compound; space group; case; method; remark; thermopower S with 1e+18 carriers/cm³ at 600 K [μV K⁻¹]; thermopower S with 1e+19 carriers/cm³ at 600 K [μV K⁻¹]; thermopower S with 1e+20 carriers/cm³ at 600 K [μV K⁻¹]; thermopower S with 1e+21 carriers/cm³ at 600 K [μV K⁻¹]
Sr3MgPdO6; R-3c; electrons; HSE06 + spin-orbit coupling; The electrons are so heavy that they may hop rather than move in bands, which the calculation assumes; -869; -671; -472; -273
Rb2KScF6; I4/m; holes; r2SCAN + spin-orbit coupling; The holes are so heavy that they may hop rather than move in bands, which the calculation assumes; 911; 713; 514; 317